Calculated properties

formula & symmetry & system & measured & method & remark & result \\
\hline
Y2HfN3 & Immm & - & - & r²SCAN, harmonic & - & highest r2SCAN phonon frequency 580 1/cm; r2SCAN frequency of the softest cell-doubling mode (imaginary shown as negative) 82 1/cm; top-to-bottom frequency ratio of the lowest-lying gap in the r2SCAN phonon spectrum (set to 1 in the absence of a gap) 1.057 \\
C1 Ge1 Sn2 & #115 & - & - & PBEsol & - & lowest ω_opt(Γ) (< 0 if imaginary) 39.32 1/cm \\
c-zirconium(IV) nitride & #220 & - & - & PET-OMat-S (machine-learned potential) & - & lowest ω_opt(Γ) (< 0 if imaginary) 120.2 1/cm \\
Sn3Te4 & R-3m & - & - & r²SCAN+rVV10 & - & heat of formation -0.25 eV atom⁻¹ \\
Ca2Ni3AgSb4 & P-4m2 & - & - & r2SCAN & - & real part of the relative permittivity at 633 nm -1.2; imaginary part of the dielectric function at 633 nm 7.7 \\
Au9 Sc3 Zn2 & #71 & - & - & r2SCAN & - & calculated energy gap 0.00 eV \\
Ca2 Pd3 Pt1 & #166 & - & - & r2SCAN & - & volume-normalised absorption cross-section of a small spherical particle in water over 400–700 nm 21 μm²/μm³; volume-normalised absorption cross-section of a small spherical particle in water over 700–1350 nm 4.4 μm²/μm³ \\
B1 K3 P2 & #15 & - & - & HSE06 & - & calculated energy gap 2.41 eV \\
ordered Mg0.2Cd0.8Se & #82 & - & - & LDA & - & volume 27.4 Å³ per atom \\
CaPd2Ag4 & I4/mmm & - & - & r2SCAN & - & Fermi-level density of states 0.31 per eV per atom \\
C20H14Te2 & C2/c & - & - & r²SCAN+rVV10 & - & distance to the convex hull 186 meV atom⁻¹; E_coh 5.27 eV atom⁻¹; ρ 2.14 g cm⁻³; DFT+SOC formation energy 0.061 eV atom⁻¹ \\
Br1 Cl2 K1 Mn1 & #123 & - & - & r²SCAN+U+rVV10 & - & in-plane (ab) hole effective mass 2.8 m_0; c-axis hole mass m_h,c 1.1 m_0 \\
In(101) on CaWO4(112) (scheelite structure) & - & - & - & r²SCAN+rVV10 with HSE06 band edges & - & n-type Schottky barrier 1.11 eV \\
Ba1 Ca1 Mg1 P1 Sb1 & #36 & - & - & HSE06 + SOC & - & σ/τ (undoped, 600 K) 4.9e-05 ×10¹⁸ per Ω m s; σ/τ (undoped, 900 K) 0.0041 ×10¹⁸ per Ω m s \\
Si0.5B0.45Al0.05Ox glass & - & - & - & r²SCAN+rVV10 & a learned potential made the glass; the cells have voids & mass density 2.11 g cm⁻³ \\
amorphous Hf0.8Ta0.2O1.28N0.55 on 4H-SiC & - & - & - & r²SCAN with hybrid band edges & a learned potential made the glass; this method failed a lab check: barrier for electrons & CBO (Hf0.8Ta0.2O1.28N0.55 relative to 4H-SiC) -0.095 eV \\
Ca2ScPd4Ga3 & P-4m2 & - & - & r2SCAN & - & hyperbolic window width 0.00 eV; absorptive part ε_2 of the interband dielectric function averaged from 800 to 2500 nm 44 \\
Ca1 Cr1 O3 & #62 & - & bulk modulus = 189 GPa (perovskite, 298 K, high-pressure x-ray diffraction) & r2SCAN & - & B_0 196 GPa \\
As2 Bi2 Pd7 Sn1 & #139 & - & - & r2SCAN & - & product of resistivity and electron mean free path along the least favourable axis 107 ×10⁻¹⁶ Ω m² \\
Au2B2STe2Se & C2 & - & - & r2SCAN & doubtful & m_h* (harmonic average over directions) 0.465 m_0 \\
Fe1 Pd2 Pt8 & #12 & - & - & r2SCAN & - & electron occupation of the 3d subshell per iron atom 6.3; normalized first moment of the occupied Fe 3d projected density of states about E_F -4.09 eV; electron occupation of the 4d subshell per palladium atom 9.2; normalized first moment of the occupied Pd 4d projected density of states about E_F -2.79 eV; electron occupation of the 5d subshell per platinum atom 8.9; normalized first moment of the occupied Pt 5d projected density of states about E_F -3.42 eV \\
F1 La6 P5 & #12 & - & - & r²SCAN+rVV10 & - & stiffness matrix element C46 15.5 GPa \\
Cu3 O1 P1 Se3 & #8 & - & - & HSE06 + SOC & - & σ/τ (undoped, 600 K) 1.3e-05 ×10¹⁸ per Ω m s; σ/τ (undoped, 900 K) 0.0016 ×10¹⁸ per Ω m s \\
K1 Ni2 S3 & #166 & - & - & r²SCAN + SOC & - & valence-band spin splitting Δ_v 0.00 meV; α (VB spin splitting) 0.00 eV Å; conduction-band spin splitting 0.00 meV; SOC-induced spin-splitting parameter α (conduction band) 0.00 eV Å \\
Ag2 B1 Ba1 S4 & #121 & - & - & r2SCAN & - & mean Bader atomic volume of silver 20.3 Å^3; mean Bader atomic volume of barium 24.5 Å^3; mean Bader atomic volume of boron 3.7 Å^3; mean Bader atomic volume of sulfur 24.0 Å^3 \\
Se1 Te2 & #160 & at 1 GPa & - & M06-SX & - & calculated lowest direct bandgap 1.115 eV \\
Cl5 Ga1 U1 & #15 & - & - & r²SCAN+U & - & conduction-band effective mass along the [101] axis 44 m_0 \\
Cd4 S2 Se1 Te1 & #121 & - & - & G₀W₀@r²SCAN & - & calculated QP gap at the G0W0 level 1.82 eV \\
Cd3 O4 Sr1 & #65 & gap: HSE06, wavelength: 589, thickness: 500 & - & an independent-particle absorption spectrum (r²SCAN, shifted to HSE06's gap) & - & calculated absorption onset offset E_onset − E_g 0.81 eV; refractive index at a wavelength of 589 nm 2.33; birefringence (λ = 589 nm) 0.015 \\
MgP2 & P43212 & Si on P's site, site 8b at 0.2 0.72 0.44 & - & r²SCAN with HSE06 band edges & - & E_ZPL (hole capture, initial charge -1) 1.18 eV; relaxation energy for hole capture in charge state -1 0.22 eV; mean phonon energy E_ph for capture of a hole by the -1 charge state 34 meV; lower bound on the Huang–Rhys factor S for hole capture in charge state -1 6.5; classical activation barrier to radiationless hole capture at a centre of charge -1 1.06 eV; luminescence peak if a centre of charge -1 captures a hole radiatively 0.96 eV \\
Cu2 Ge1 Hg1 Se2 Te2 & #5 & Li replacing Hg (LiHg), in the growth that favours it most & - & r²SCAN+rVV10 with HSE06 band edges & - & formation energy (charge 0, Fermi level at VBM) 0.42 eV; formation energy (charge -1, Fermi level at VBM) 0.48 eV \\
CaHfAs2 & R-3m & - & - & r2SCAN & - & product of resistivity and electron mean free path along the least favourable axis 94.1 ×10⁻¹⁶ Ω m² \\